DFT results

trigonal Ge3Te2Se in P-3m1, electrons
functional: HSE06+SOC
Seebeck coefficient at 900 K (doping 1e+19 per cm³): -221 μV/K
Seebeck coefficient at 900 K (doping 1e+20 per cm³): -343 μV/K
Seebeck coefficient at 900 K (doping 1e+21 per cm³): -185 μV/K

tetragonal YZr2Cu intermetallic in P4mm
functional: r2SCAN meta-GGA
resistivity times mean free path along worst axis: 40.8 ×10⁻¹⁶ Ω m²

hexagonal zirconium ruthenium telluride Zr6RuTe2 in P-62m
functional: r2SCAN meta-GGA
interband ε2 (0.5 eV): 44
interband ε2 (0.75 eV): 41
interband ε2 (1 eV): 36
interband ε2 (1.25 eV): 35
interband ε2 (1.5 eV): 31
interband ε2 (2 eV): 23

NiCu4Al5 in C2/m
functional: r2SCAN meta-GGA
colour CIELAB (L*): 75
colour CIELAB (a*): 1
colour CIELAB (b*): -8
colour CIELAB (C*): 8

monoclinic lithium tin sulfide Li2Sn2S3 in C2/m
functional: r2SCAN+rVV10
theoretical band gap: 1.2 eV

tetragonal Mg2IrAg2 intermetallic in I4/mmm
functional: PBEsol+SOC
phonon energy below which half of the resistivity at 77 K lies: 8.0 meV

orthorhombic lutetium molybdenum oxide Lu2Mo3O12 in Pbcn, Zr-for-Lu substitution, under the most favorable growth conditions for the defect
functional: r2SCAN with HSE06 band edges
remark: further charges may be stable
formation energy with Fermi level in mid gap: -0.62 eV

tetragonal FeRhPd intermetallic in I4mm
functional: r2SCAN meta-GGA
colour CIELAB (L*): 85
colour CIELAB (a*): -1
colour CIELAB (b*): 3
colour CIELAB (C*): 3

tetragonal CeYAg4In2 intermetallic in P4/mmm
functional: DFT (PBEsol)
spin polarisation near the Fermi level: 66.37 %

Al2SiO5 in Pnnm
functional: r2SCAN meta-GGA
density: 3.15 g/cm³
energy above competing phases: -4 meV/atom
cohesive energy: 6.46 eV/atom
experiment: density 3.15 g/cm³ (andalusite)

BaAgSn3 in I4mm, (112) surface, ending in Sn over BaSn2
functional: r2SCAN meta-GGA
work function: 3.8 eV

Ag2InSbS4 in Pmn21
functional: r2SCAN+rVV10
gap slope with pressure: -69.2 meV/GPa
theoretical gap slope with log volume: 2.71 eV
hydrostatic bulk modulus: 39.1 GPa

monoclinic FeNi3Cu intermetallic in P21/m
functional: r2SCAN+SOC
magnetic anisotropy constant: 0.13 MJ/m³
magnetic anisotropy energy: 0.011 meV per magnetic atom
magnetic anisotropy field: 0.32 T
magnetic hardness parameter: 0.40
bound on the energy product: 173 kJ/m³
spin magnetisation: 1.00 T

tetragonal MgAt2 in I-42d
functional: HSE06 hybrid DFT
lattice constant a: 6.907 Å
lattice constant c: 12.13 Å
density: 5.100 g/cm³
mean distance to the nearest neighbour: 2.843 Å
mean distance from Mg to its 4 nearest neighbours: 2.843 Å

ilmenite-type MgSnO3 in R-3, Mg vacancy
functional: r2SCAN with HSE06 band edges
unpaired electrons (charge -1): 1
unpaired electrons (charge -2): 0.00

orthorhombic Gd3BiO4I4 in Amm2
functional: r2SCAN+rVV10
theoretical least direct gap: 3.36 eV
theoretical band gap with spin-orbit coupling: 2.43 eV

monoclinic Sc6GeS3 in P21/m
functional: r2SCAN meta-GGA
elastic constant (C11): 145 GPa
elastic constant (C12): 49.8 GPa
elastic constant (C13): 62.7 GPa
elastic constant (C22): 161 GPa
elastic constant (C23): 57.9 GPa
elastic constant (C33): 120 GPa

orthorhombic YMnIr intermetallic in Imma
functional: r2SCAN meta-GGA
field gradient Vzz (Y): -1.15 ×10²¹ V/m²
field gradient Vzz (Mn): -5.38 ×10²¹ V/m²
field gradient's asymmetry (Mn): 0.83
quadrupole coupling size (Mn): 42.9 MHz
highest NQR line (Mn): 11.7 MHz

tetragonal Al2CS in P-4m2, S interstitial
functional: HSE06 hybrid DFT
transition level above valence band (+2/+1): 0.49 eV
transition level below conduction band (+2/+1): 0.70 eV

Pt3Sn(111)/magnesium orthosilicate (100) stack
functional: r2SCAN+rVV10
remark: this method failed a lab check: a work of adhesion's change between two substrates
work of separation: 1.14 J/m²
work of adhesion (at most twice the metal's surface energy): 1.14 J/m²
contact angle: 109 degrees

Hf3BN2 in Immm, -1.5% biaxial strain in the (001) plane
functional: DFT (PBEsol)
lowest optical phonon at the zone centre (negative if imaginary): 131.0 cm⁻¹

orthorhombic FeCoNi4 intermetallic in Pmm2
functional: r2SCAN meta-GGA
lattice constant a: 2.468 Å
lattice constant b: 3.535 Å
lattice constant c: 7.406 Å
density: 8.982 g/cm³
mean distance to the nearest neighbour: 2.451 Å
shortest distance between two atoms: 2.440 Å

Rb4CdW2O6F6 in R-3m
functional: r2SCAN+rVV10
volume: 17 Å³ per atom

monoclinic Fe(TeO3)F in P21/c, 300 K
functional: r2SCAN+U
median free path (heat carriers): 49 nm
median speed (heat carriers): 2.4 km/s
median lifetime (heat carriers): 16 ps